Simulation summary

* Nb$_3$BiSbTe$_5$ (space group #42), temperature: 600, bands: hse06, carriers: holes, doping: 19: strained cells' stresses (r2SCAN+rVV10) longitudinal elastic modulus (AMSET input) 191 GPa
* ordered AgGaSe$_{0.5}$S$_{1.5}$ (space group #5), temperature: 600, bands: hse06, carriers: holes, doping: 19: strained cells' stresses (r2SCAN) longitudinal elastic modulus (AMSET input) 90 GPa